Simulation summary

rhombohedral BaGa₄Ir₂Pd (R-3m, #166), (11-20) facet, 10.6 Å film by r2SCAN => vacuum work function 3.81 eV
Ta(100)/AgScO₂(01-12) interface by r2SCAN+rVV10 => shortest distance across the interface 2.04 Å, dipole potential step across the interface 1.30 eV
triclinic C₈H₁₈MnN₁₆O₆ (P-1, #2) by r2SCAN+rVV10 => Mn 3d electron count per atom (filled states) 5.2, VBM-referenced center of mass of the occupied Mn 3d partial DOS -1.66 eV, C 2p electron count per atom (filled states) 2.3, VBM-referenced center of mass of the occupied C 2p partial DOS -6.11 eV, O 2p electron count per atom (filled states) 5.0, VBM-referenced center of mass of the occupied O 2p partial DOS -5.63 eV
tetragonal Au₄Ba₂BiSb₃ (P-4m2, #115) by r2SCAN+rVV10 => formation energy per atom -0.65 eV per atom
hexagonal BaMo₆Se₆ (P-6, #174) by r2SCAN => ⟨V_Bader⟩(Ba) 26.7 Å^3, ⟨V_Bader⟩(Mo) 14.7 Å^3, ⟨V_Bader⟩(Se) 31.9 Å^3
monoclinic Cu₂FePd₆ (C2/m, #12) by r2SCAN => net spin moment 0.55 μ_B/atom
CuAgZnSiSTe3 (P1), -0.8% biaxial strain in the (001) plane by PBEsol => minimum optical phonon frequency ω_min at the Γ point (imaginary modes negative) 40.56 cm^-1
orthorhombic Ba₂GeS₄ (Ama2, #40), on the lattice of Ba2SiS4 by PBEsol => static εr 11.4
monoclinic C₁₅H₁₆N₂O (Cc, #9) by r2SCAN+rVV10 => ⟨V_Bader⟩(C) 9.1 Å^3, ⟨V_Bader⟩(H) 6.4 Å^3, ⟨V_Bader⟩(O) 18.5 Å^3, ⟨V_Bader⟩(N) 12.8 Å^3
tetragonal CrFePt₂ (I-4m2, #119) by r2SCAN => unsigned on-site spin magnetic moment (Cr, w/ SOC) 3.12 Bohr magnetons, unsigned on-site spin magnetic moment (Fe, w/ SOC) 3.31 Bohr magnetons, unsigned on-site spin magnetic moment (Pt, w/ SOC) 0.19 Bohr magnetons, total spin mag. moment incl. SO coupling 0.25 μB per formula unit
triclinic Bi₂₅GaO₃₉ (P1, #1), Mg substituting for Ga (Mg_{Ga}) by DD-RSH-CAM (remark: further charges may be stable) => transition level ε(+2/−1) measured from the VBM 1.34 eV, transition level ε(+2/−1) measured down from the CBM 2.71 eV
triclinic Ca₄F₄O₈WY₂ (P-1, #2), (001) facet by r2SCAN+rVV10 => E_surf 0.84 J/m^2